When the rhodium silicide–silicon(110) interface, with interfacial Ir is calculated with r²SCAN, the interface energy is 0.78 J/m².
We ran r²SCAN on Sc3MoN5 (space group R-3m) and found that its theoretical least direct gap is 1.02 eV.
When Th2Ge (space group I4/mcm) is calculated with r²SCAN, the formation energy is -0.64 eV per atom.
We ran SG4 on LaGa2 (space group P6/mmm) (+2% strain along the [1-100] axis, no transverse cell relaxation) (remark: without LO-TO splitting) and found that its highest zone-center phonon is 241 cm⁻¹.